crystal  space group  system  theory  remark  result
BaAl2Te4  P4/nbm  self-trapped hole  r2SCAN+rVV10  no self-trapped carrier was found  energy gain of the trapped state over the delocalized state 0.00 eV
SrHg2O2Cl2  P21/c  self-trapped electron  r²SCAN  no self-trapped carrier was found  energy gain of the trapped state over the delocalized state 0.00 eV
rhombohedral CaSrNF  R3m, #160  small electron polaron  r²SCAN  no self-trapped carrier was found  energy gain of the trapped state over the delocalized state 0.00 eV
monoclinic barium pentatitanate  P21/c, #14  self-trapped hole (STH)  r²SCAN  -  energy gain of the trapped state over the delocalized state 0.63 eV; energy level above the valence band maximum 1.73 eV; energy cost of the lattice distortion 1.10 eV; barrier height for site-to-site hopping 0.35 eV
monoclinic AgAcCaTe3  P21/m, #11  small electron polaron  r2SCAN+rVV10  no self-trapped carrier was found  energy gain of the trapped state over the delocalized state 0.00 eV
BaSb2O6  P-31m  self-trapped hole  r²SCAN  -  energy gain of the trapped state over the delocalized state 1.00 eV; energy level above the valence band maximum 2.69 eV; energy cost of the lattice distortion 1.69 eV
monoclinic Bi3LaSe6  P21/m, #11  self-trapped hole (STH)  r2SCAN+rVV10  no self-trapped carrier was found  energy gain of the trapped state over the delocalized state 0.00 eV
AlSb  F-43m  self-trapped hole  r2SCAN+rVV10  no self-trapped carrier was found  energy gain of the trapped state over the delocalized state 0.00 eV
tetragonal AlInCu2S4  I-42m, #121  self-trapped hole (STH)  r²SCAN  no self-trapped carrier was found  energy gain of the trapped state over the delocalized state 0.00 eV
ZnAlSbTe  R3m  self-trapped hole  r2SCAN+rVV10  no self-trapped carrier was found  energy gain of the trapped state over the delocalized state 0.00 eV
cubic GaIn7P8  F-43m, #216  small electron polaron  r2SCAN+rVV10  no self-trapped carrier was found  energy gain of the trapped state over the delocalized state 0.00 eV
Si(CN2)2  Pn-3m  self-trapped hole  r²SCAN  The perfect crystal gains by a distortion that a defect or a carrier set off in another calculation, so it is probably unstable at 0 K, and these numbers are for the undistorted form  energy gain of the trapped state over the delocalized state 0.19 eV; energy level above the valence band maximum 0.67 eV; energy cost of the lattice distortion 0.48 eV
trigonal Bi2Mg2Ba  P-3m1, #164  small electron polaron  r2SCAN+rVV10  no self-trapped carrier was found  energy gain of the trapped state over the delocalized state 0.00 eV
3R-ScAgO2  -  self-trapped hole (STH)  r²SCAN  no self-trapped carrier was found  energy gain of the trapped state over the delocalized state 0.00 eV
monoclinic HfAg3F7  Cm, #8  small electron polaron  r²SCAN  -  energy gain of the trapped state over the delocalized state 0.45 eV; Ec − Et 1.69 eV; energy cost of the lattice distortion 1.24 eV
Mg2Cd3TeS4  I-4m2  self-trapped electron  r2SCAN+rVV10  no self-trapped carrier was found  energy gain of the trapped state over the delocalized state 0.00 eV